Simulation summary

Rh6IrPd [C2/m] by r²SCAN → interband part of Im ε(ω) at a photon energy of 0.5 eV 241, interband part of Im ε(ω) at a photon energy of 0.75 eV 119, interband part of Im ε(ω) at a photon energy of 1 eV 75, interband part of Im ε(ω) at a photon energy of 1.25 eV 57, interband part of Im ε(ω) at a photon energy of 1.5 eV 46, interband part of Im ε(ω) at a photon energy of 2 eV 30
SrPd₄In [F4̄3m] by r²SCAN → interband part of Im ε(ω) at a photon energy of 3 eV 7.8, interband part of Im ε(ω) at a photon energy of 5 eV 6.0
YGa₆ [P4/nbm] by r²SCAN → interband part of Im ε(ω) at a photon energy of 3 eV 29, interband part of Im ε(ω) at a photon energy of 5 eV 6.2
Y₂NiGaGe₅ [Amm2] by r²SCAN → interband part of Im ε(ω) at a photon energy of 0.5 eV 58, interband part of Im ε(ω) at a photon energy of 0.75 eV 47, interband part of Im ε(ω) at a photon energy of 1 eV 42, interband part of Im ε(ω) at a photon energy of 1.25 eV 31, interband part of Im ε(ω) at a photon energy of 1.5 eV 23, interband part of Im ε(ω) at a photon energy of 2 eV 17